| compound | space group | system | functional | remark | result | lab value |
|---|---|---|---|---|---|---|
| CaMoB4 | P6/mmm | - | r²SCAN | - | magnitude of CQ(Mo) 0.921 MHz; highest pure quadrupole resonance frequency of molybdenum 0.276 MHz; B-site Vzz 0.37 ×10²¹ V/m²; η of the EFG at B 0.00; magnitude of CQ(B) 0.367 MHz; highest pure quadrupole resonance frequency of boron 0.183 MHz | - |
| AlFe2Ti3 | P4/mmm, #123 | - | PBEsol+DMFT | - | largest persistent d-electron local moment in the paramagnet 0.285 Bohr magnetons; largest instantaneous d-shell magnetic moment 1.700 Bohr magnetons | - |
| BaCuLaS3 | Pnma, #62 | - | HSE | - | calculated min. direct gap 1.92 eV; calculated fundamental gap including spin–orbit effects 1.91 eV | - |
| AuBIr3La | P6/mmm, #191 | - | r²SCAN | - | ωp 4.25 eV; rms electron group velocity at EF 4.31 ×10⁵ m/s; λ × ρ0 13.2 ×10⁻¹⁶ Ω m²; ωp,min 3.49 eV; largest intraband plasma frequency 5.47 eV; ρλ product along the best axis 8.72 ×10⁻¹⁶ Ω m² | - |
| Ni2O4Zn | I41/a, #88 | - | r2SCAN+U shifted to the HSE06 gap | - | long-wavelength refractive index 2.69; electronic contribution to the dielectric constant 7.23; refractive index n (λ = 589 nm) 3.59; Δn (long-wavelength limit) 0.061; birefringence (λ = 589 nm) 0.398; energy at which direct absorption first reaches 1 per micrometre 2.14 eV | - |
| Al2GaInN4 | R-3m, #166 | pressure: 5 GPa | PET-OMAD-S (machine-learned potential) | - | cell volume per atom 9.4 Å³ per atom | - |
| 4H-CSi | - | In substituting for C (In(C)), on the 2b lattice site, (x, y, z) = (1/3, 2/3, 0.44) | r2SCAN with HSE06 band edges | further charges may be stable | number of unpaired electrons per defect of charge 0 1; number of unpaired electrons per defect of charge -1 0.00 | - |
| Au7BaCu5 | Imm2, #44 | - | r²SCAN | - | absorption cross section per unit volume of a small sphere in water from 400 to 700 nm 24 μm²/μm³; absorption cross section per unit volume of a small sphere in water from 700 to 1350 nm 3.7 μm²/μm³ | - |
| AsCdNaO4 | I-4, #82 | in the unit cell of NaZnAsO4 | HSE | - | calculated bandgap energy 4.22 eV | - |
| MnFeAl4 | P4/mmm | - | r²SCAN | - | theoretical density 4.54 g/cc; formation energy ΔEcp relative to the most competing phases 35 meV/atom; energy of cohesion 3.93 eV atom⁻¹; density of states at the Fermi level 0.21 per eV per atom | - |
| CsLiMnTe2 | I-4m2, #119 | - | SevenNet-0 (machine-learned potential) | not the ground state | lowest zone-centre optic mode frequency (negative when imaginary) 32.73 cm-1 | - |
| Sc2Ni2Pd | P4/mbm | - | r²SCAN | - | C11 169 GPa; C12 123 GPa; C13 99.7 GPa; C33 147 GPa; C44 49.2 GPa; C66 33.3 GPa | - |
| Be3F9KZn | P-6c2, #188 | - | r²SCAN | - | αe 4.39; polaron binding energy for electrons 251 meV; conduction-band polaron mass 1.9 m_0; mean longitudinal optical phonon energy 53 meV | - |
| MgP2Sn | I-42d, #122 | - | r²SCAN | - | position of the strongest infrared absorption band 344 cm-1; integrated intensity of the strongest infrared absorption band 770 km/mol; ΣI_IR 1583 km/mol; frequency of the highest polar LO mode 388 cm-1 | - |
| calcium peroxide (001) with a tellurium dioxide (101) overlayer | - | - | r2SCAN+rVV10 | - | interfacial work of separation 0.65 J m-2; minimum distance across the interface d_min 2.23 Å; interface dipole barrier -0.17 eV | - |
| GeS2 | P42/nmc, #137 | P substituting for S (P(S)), growth conditions most conducive to defect formation | r2SCAN+rVV10 with HSE06 band edges | - | defect formation energy at mid-gap 0.99 eV | - |
| BaNd2O5Pt | P4/mbm, #127 | temp. 600 K | r²SCAN | - | frequency below which phonons contribute 50% of κL in 100 nm grains 75 cm-1; frequency below which phonons contribute 90% of κL in 100 nm grains 406 cm-1 | - |
| Al5GaTi2 | Pbam, #55 | - | r²SCAN | - | C11 218 GPa; C12 57.3 GPa; C13 73.1 GPa; C22 213 GPa; C23 74.8 GPa; C33 201 GPa | - |
| Ag12AuSn3 | Amm2, #38 | Ga substituting for Sn (Ga(Sn)) (site 1 of 2), substitution level 1/6 | GGA-PBEsol | - | DOS within ~0.4 eV of EF 0.291 states/eV per atom | - |
| LaAlO3 | P63/mmc | - | GAM | doubtful: it includes the strain energy of another functional's geometry | E_form -2.59 eV atom⁻¹ | LaAlO3 (perovskite, R-3c): formation enthalpy = -1801.6 kJ/mol (298 K) |
| CrDyN4Pr | P21/m, #11 | - | r²SCAN | - | cell volume per atom 14.1 Å³ per atom | - |
| BaIn2S2Se2 | Cccm, #66 | - | r2SCAN+rVV10 and r2SCAN | - | position of the strongest infrared absorption band 174 cm-1; integrated intensity of the strongest infrared absorption band 299 km/mol; ΣI_IR 1714 km/mol; frequency of the highest polar LO mode 328 cm-1 | - |
| FeLa2O6Rh | P21/c, #14 | start: r²SCAN | spin-polarised G0W0@r2SCAN | - | lowest empty d level relative to the conduction band minimum (G0W0 on top of r²SCAN) 0.00 eV | - |
| RbSSeTm | R3m, #160 | - | r2SCAN+rVV10 shifted to the HSE06 gap | - | long-wavelength refractive index 2.20; electronic contribution to the dielectric constant 4.86; refractive index n (λ = 589 nm) 2.32; Δn (long-wavelength limit) 0.086; birefringence (λ = 589 nm) 0.115; Abbe value 14 | - |
| I6MnRb2Sr | R-3, #148 | - | r2SCAN+U+rVV10 | - | DOS effective mass md* of the conduction band 3.9 m_0; effective density of states at the conduction band edge at 300 K 1.9e+20 per cm³; energy of the next same-spin conduction band above the lowest conduction band 0.01 eV; mh 3.8 m_0; hole DOS effective mass 7.5 m_0; effective density of states for holes at T = 300 K 5.2e+20 per cm³ | - |
| Ce3FeInS7 | P63, #173 | - | r²SCAN | - | conduction-band effective mass 7.30 m_0 | - |
| P2Se6Zr | R3, #146 | - | r2SCAN and r2SCAN+rVV10 | signs depend on the cell's orientation | ionic Pockels coefficient r22 -2.11 pm/V; ionic Pockels coefficient r33 -0.15 pm/V; ionic Pockels coefficient r41 0.35 pm/V; ionic Pockels coefficient r11 -0.10 pm/V; ionic Pockels coefficient r51 -0.01 pm/V; ionic Pockels coefficient r13 0.02 pm/V | - |
| BaGa6La2 | P6/mmm, #191 | - | r²SCAN | - | reflectance (λ = 450 nm) 47 %; reflectance (λ = 550 nm) 43 %; reflectance (λ = 633 nm) 38 %; reflectance (λ = 650 nm) 39 % | - |
| CaO2Sr | P4/mmm, #123 | (110) surface, 7.4 Å slab | HSE | - | E_vac − E_CBM 0.91 eV | - |
| AuPd3Si4Yb2 | P-4m2, #115 | - | r²SCAN | - | interband ε2 at 0.5 eV 77; interband ε2 at 0.75 eV 55; interband ε2 at 1 eV 31; interband ε2 at 1.25 eV 23; interband ε2 at 1.5 eV 18; interband ε2 at 2 eV 11 | - |
| Hf2RhSc | Immm, #71 | - | r²SCAN | - | density of states at the Fermi energy 0.62 per eV per atom | - |
| Ba2AlGeP | P21/m | - | r2SCAN+rVV10 shifted to the HSE06 gap | - | long-wavelength refractive index 3.60; electronic contribution to the dielectric constant 12.9; refractive index n (λ = 589 nm) 3.40; Δn (long-wavelength limit) 0.842; birefringence (λ = 589 nm) 0.417; energy at which direct absorption first reaches 1 per micrometre 0.89 eV | - |